Simulation summary

monoclinic CaPdSe2O6 [C2/c, monoclinic]
functional: PBEsol
unit cell volume (40 atoms): 578.8 Å³